Q: What does r²SCAN+U give for the cesium copper plutonium oxide Cs2CuPu3O12 [P-1, no. 2]?
A: The principal EFG component Vzz at the Cs site is -3.15 ×10²¹ V/m², the η of the EFG at Cs is 0.33, the magnitude of e²qQ/h at the Cs site is 0.261 MHz, the position of the highest-frequency peak in the cesium NQR spectrum is 0.055 MHz, the principal EFG component Vzz at the Cu site is -15.8 ×10²¹ V/m² and the η of the EFG at Cu is 0.13.

Task: estimate the r²SCAN+U result for RbFeF4 [Pmmn].
Answer: principal EFG component Vzz at the Fe site -7.63 ×10²¹ V/m² and η of the EFG at Fe 0.05

Q: What does r2SCAN give for Ag6SF5 [C2/m, no. 12]?
A: The principal EFG component Vzz at the S site is 4.56 ×10²¹ V/m², the η of the EFG at S is 0.68, the magnitude of e²qQ/h at the S site is 7.65 MHz and the position of the highest-frequency peak in the sulfur NQR spectrum is 4.11 MHz.

Q: What does r2SCAN give for Sc4SnAsTe2 [P2/m, no. 10]?
A: The principal EFG component Vzz at the Sn site is -1.72 ×10²¹ V/m², the η of the EFG at Sn is 0.12, the principal EFG component Vzz at the As site is -0.56 ×10²¹ V/m², the η of the EFG at As is 0.50, the magnitude of e²qQ/h at the As site is 4.24 MHz and the position of the highest-frequency peak in the arsenic NQR spectrum is 2.21 MHz.

Q: What does r²SCAN+U give for the cesium yttrium plutonium bromide CsYPuBr6 [P-31c, no. 163]?
A: The principal EFG component Vzz at the Cs site is -2.54 ×10²¹ V/m², the η of the EFG at Cs is 0.00, the magnitude of e²qQ/h at the Cs site is 0.211 MHz, the position of the highest-frequency peak in the cesium NQR spectrum is 0.045 MHz, the principal EFG component Vzz at the Y site is -0.96 ×10²¹ V/m² and the η of the EFG at Y is 0.00.

Q: What does r2SCAN give for the yttrium silver chromium oxide YAgCr2O8 [I-4m2, no. 119]?
A: The principal EFG component Vzz at the Ag site is 0.27 ×10²¹ V/m², the η of the EFG at Ag is 0.00, the principal EFG component Vzz at the Y site is 2.46 ×10²¹ V/m² and the η of the EFG at Y is 0.00.

Task: estimate the r²SCAN+U+rVV10 result for the rubidium silver cobalt bromide RbAgCoBr4 [P2_1/m, no. 11].
Answer: principal EFG component Vzz at the Co site 0.54 ×10²¹ V/m², η of the EFG at Co 0.70, magnitude of e²qQ/h at the Co site 5.50 MHz and position of the highest-frequency peak in the cobalt NQR spectrum 1.12 MHz

Q: What does r2SCAN give for the V-Mn-Ir compound V2MnIr3 [Cmmm, no. 65]?
A: The principal EFG component Vzz at the V site is 0.31 ×10²¹ V/m², the η of the EFG at V is 0.49, the magnitude of e²qQ/h at the V site is 0.392 MHz and the position of the highest-frequency peak in the vanadium NQR spectrum is 0.082 MHz.

Q: What does r2SCAN give for the barium holmium oxide BaHo2O4 [Pnma, no. 62]?
A: The principal EFG component Vzz at the Ba site is -10.7 ×10²¹ V/m², the η of the EFG at Ba is 0.39, the magnitude of e²qQ/h at the Ba site is 60.9 MHz and the position of the highest-frequency peak in the barium NQR spectrum is 31.2 MHz.

Q: What does r²SCAN+rVV10 give for AgIn2Te3At [Cm, no. 8]?
A: The principal EFG component Vzz at the Ag site is -4.67 ×10²¹ V/m², the η of the EFG at Ag is 0.96, the principal EFG component Vzz at the At site is 116 ×10²¹ V/m² and the η of the EFG at At is 0.62.

Task: estimate the r²SCAN+rVV10 result for Cs2NaBAs2 [C2/m, no. 12].
Answer: principal EFG component Vzz at the Na site 0.66 ×10²¹ V/m², η of the EFG at Na 0.50, magnitude of e²qQ/h at the Na site 1.67 MHz and position of the highest-frequency peak in the sodium NQR spectrum 0.871 MHz

Q: What does r²SCAN+rVV10 give for Sr2TeSe [R3m, no. 160]?
A: The principal EFG component Vzz at the Te site is 3.78 ×10²¹ V/m², the η of the EFG at Te is 0.00, the principal EFG component Vzz at the Se site is -2.77 ×10²¹ V/m² and the η of the EFG at Se is 0.00.

Task: estimate the r2SCAN result for LiLaBiH [P4/nmm].
Answer: principal EFG component Vzz at the H site -0.15 ×10²¹ V/m², η of the EFG at H 0.00, magnitude of e²qQ/h at the H site 0.010 MHz and position of the highest-frequency peak in the hydrogen NQR spectrum 0.008 MHz

Q: What does r2SCAN give for the lutetium nickel silicide LuNiSi3 [Cmmm, no. 65]?
A: The principal EFG component Vzz at the Lu site is 4.97 ×10²¹ V/m², the η of the EFG at Lu is 0.35, the magnitude of e²qQ/h at the Lu site is 420 MHz, the position of the highest-frequency peak in the lutetium NQR spectrum is 88.8 MHz, the principal EFG component Vzz at the Ni site is -2.01 ×10²¹ V/m² and the η of the EFG at Ni is 0.08.

Q: What does r2SCAN give for the yttrium scandium gallium oxide Y2ScGaO [P4/mmm, no. 123]?
A: The principal EFG component Vzz at the Y site is -2.98 ×10²¹ V/m², the η of the EFG at Y is 0.18, the principal EFG component Vzz at the Sc site is -5.41 ×10²¹ V/m², the η of the EFG at Sc is 0.00, the magnitude of e²qQ/h at the Sc site is 28.8 MHz and the position of the highest-frequency peak in the scandium NQR spectrum is 6.17 MHz.

Task: estimate the r²SCAN+rVV10 result for HfNb2Te4Se2 [P3m1, no. 156].
Answer: principal EFG component Vzz at the Hf site -19.6 ×10²¹ V/m², η of the EFG at Hf 0.00, magnitude of e²qQ/h at the Hf site 1594 MHz and position of the highest-frequency peak in the hafnium NQR spectrum 342 MHz